- barium cadmium telluride (Ba7Cd2Te8) [R-3m], neutral vacancy on the Cd sublattice: r2SCAN+rVV10 change in total supercell magnetisation on introducing a vacancy 0.00 μB
- Ba2SbSnAs [P21/m]: DFT-LDA (remark: doubtful: it includes the strain energy of another functional's geometry) formation energy from the elements -0.80 eV per atom
- Y3PtZn3Ge2 [P-62m]: r2SCAN meta-GGA computed bandgap energy 0.00 eV
- monoclinic copper difluoride: r2SCAN meta-GGA single-axis rms displacement u_rms (Cu, 0 K) 0.043 Å, single-axis rms displacement u_rms (F, 0 K) 0.064 Å
- intermetallic BaPd2Bi [Pmmn]: r2SCAN+rVV10 imaginary part of the dielectric constant due to interband transitions at 3 eV 7.2, imaginary part of the dielectric constant due to interband transitions at 5 eV 7.0
- B2NP [I-42d], +2% [100] uniaxial strain: vdW-DF-cx computed bandgap energy 2.15 eV
- Ga2Si2O7 [P-1], temperature: 300: r2SCAN meta-GGA κL,c(300 K) from DFT (r2SCAN) + phonon BTE 14.59 W/(m K), increase in κL from natural abundance to isotopically pure at 300 K in r2SCAN 0.65 %
- nickel platinum silicide (NiPtSi2) [P21/m]: r2SCAN meta-GGA B0 188 GPa